{"compound": "HfSSe", "space_group": "P3m1", "method": "rev-vdW-DF2", "unit cell volume (3 atoms) [Å³]": 69.45, "volume per atom [Å³]": 23.15}
{"compound": "half-Heusler CoTiSb", "method": "MACE-MPA-0+D3(BJ) (machine-learned potential)", "unit cell volume [Å³]": 197.3, "number of atoms in the cell": 12}
{"compound": "MnHfN2 (manganese hafnium nitride)", "space_group": "P3m1", "method": "r2SCAN+rVV10", "remark": "doubtful: a missing or small moment may come from starting with too little spin, or none", "unit cell volume (Z = 1) [Å³]": 43.37, "volume per atom [Å³]": 10.84}
{"compound": "Ca6As2Cl3Br3", "space_group": "P4mm", "method": "DFT (PBEsol)", "unit cell volume [Å³]": 385.9, "number of formula units Z": 1}
{"compound": "Ga2NP", "space_group": "P-6m2", "method": "DFT-LDA", "volume of the unit cell [Å³]": 65.70, "number of formula units Z": 1, "volume per atom [Å³]": 16.43}
{"compound": "LaCsSSe", "space_group": "R3m", "method": "r2SCANh", "unit cell volume (hexagonal axes) [Å³]": 414.6, "number of atoms in the cell": 12}
{"compound": "Mg2Cd2Zn3Se7", "space_group": "R3m", "method": "RPBE", "unit cell volume (hexagonal axes, 42 atoms) [Å³]": 1148, "volume per atom [Å³]": 27.33}
{"compound": "CaScGa8", "space_group": "C2/m", "method": "DFT (PBEsol)", "conventional cell volume (Z = 2) [Å³]": 382.7}
{"compound": "tetradymite-type Sb2SeTe2", "method": "PBE+D3(BJ)", "unit-cell volume (hexagonal axes) [Å³]": 444.7, "number of formula units Z": 3, "volume per atom [Å³]": 29.65}
{"compound": "TiTaNbC3 (titanium tantalum niobium carbide)", "space_group": "P3m1", "method": "optB88-vdW", "volume of the unit cell (6 atoms) [Å³]": 65.25}
{"compound": "Nb4Ge3 (niobium germanide)", "space_group": "I-43d", "method": "r2SCAN meta-GGA", "unit cell volume [Å³]": 479.6, "number of formula units Z": 4}
{"compound": "TaPd2Al intermetallic", "space_group": "P4/mmm", "method": "HSE06 hybrid DFT", "cell volume [Å³]": 60.15, "number of atoms in the cell": 4, "volume per atom [Å³]": 15.04}
{"compound": "MoAg2I4O14", "space_group": "C2/c", "method": "HSE06+D3", "conventional cell volume (84 atoms) [Å³]": 1208, "volume per atom [Å³]": 14.38}
{"compound": "WNiAl2 intermetallic", "space_group": "Fm-3m", "method": "DFT (PBE)", "unit-cell volume [Å³]": 223.1, "number of formula units Z": 4}
{"compound": "Rb2NaRuF6", "space_group": "Fm-3m", "method": "r2SCAN meta-GGA", "volume of the conventional unit cell (Z = 4) [Å³]": 613.0}
{"compound": "V2OCl4", "space_group": "C2/m", "method": "r2SCAN+U+rVV10", "volume of the conventional unit cell (Z = 2) [Å³]": 280.8, "volume per atom [Å³]": 20.06}
{"compound": "chalcopyrite MgSiAs2", "method": "SCAN+rVV10", "unit cell volume [Å³]": 370.5, "number of formula units Z": 4, "volume per atom [Å³]": 23.16}
{"compound": "BiSeI", "space_group": "P2_1/m", "method": "DFT-LDA", "unit cell volume (Z = 2) [Å³]": 202.5, "volume per atom [Å³]": 33.74}
{"compound": "MgSnSe2 (magnesium tin selenide)", "space_group": "P-6m2", "method": "DFT-LDA", "cell volume (Z = 1) [Å³]": 111.3}
{"compound": "Hf3Hg2B5 (hafnium mercury boride)", "space_group": "P-3m1", "method": "r2SCAN meta-GGA", "cell volume [Å³]": 256.4, "number of atoms in the cell": 20}
{"compound": "InAlPt4Hf4Sb2", "space_group": "I-4", "method": "PET-OMat-S (machine-learned potential)", "unit-cell volume [Å³]": 507.8, "number of formula units Z": 2}
{"compound": "monoclinic SiP2O7", "space_group": "P21/c", "method": "r2SCAN meta-GGA", "conventional cell volume [Å³]": 443.6, "number of formula units Z": 4, "volume per atom [Å³]": 11.09}
{"compound": "Ba2Si (barium silicide)", "space_group": "Fm-3m", "method": "BLYP+D3(BJ)", "unit cell volume (Z = 4) [Å³]": 501.6, "volume per atom [Å³]": 41.80}
{"compound": "Sc8Ti7N14 (scandium titanium nitride)", "space_group": "P-1", "method": "r2SCAN meta-GGA", "conventional cell volume (Z = 1) [Å³]": 312.6}
{"compound": "Z-phase CrNbN", "method": "DFT (PBEsol)", "cell volume [Å³]": 65.30, "number of atoms in the cell": 6}
{"compound": "Sn2GeSiO8", "space_group": "Cmmm", "method": "MACE-MPA-0+D3(BJ) (machine-learned potential)", "unit cell volume [Å³]": 251.4, "number of formula units Z": 2, "volume per atom [Å³]": 10.48}
{"compound": "CrSi2 (chromium silicide)", "space_group": "Fm-3m", "method": "DFT (PBE)", "unit cell volume (12 atoms) [Å³]": 184.7, "volume per atom [Å³]": 15.39}
{"compound": "CoPd3Si4 (cobalt palladium silicide)", "space_group": "Pm", "method": "DFT (PBEsol)", "cell volume V [Å³]": 109.6, "number of atoms in the cell": 8, "volume per atom [Å³]": 13.70}
{"compound": "MgAg2GeSe4", "space_group": "P1", "method": "DFT (PBEsol)", "unit cell volume (16 atoms) [Å³]": 404.6, "volume per atom [Å³]": 25.29}
{"compound": "Cd2PI", "space_group": "R3m", "method": "DFT-LDA", "volume of the unit cell (hexagonal axes, 12 atoms) [Å³]": 360.5, "volume per atom [Å³]": 30.04}
{"compound": "Cd2Cs2Cl3I3", "space_group": "P-4m2", "method": "DFT (PBEsol)", "conventional cell volume [Å³]": 349.8, "number of atoms in the cell": 10}
{"compound": "NiAg4Sn intermetallic", "space_group": "C2/m", "method": "AM05", "unit cell volume [Å³]": 199.7, "number of formula units Z": 2}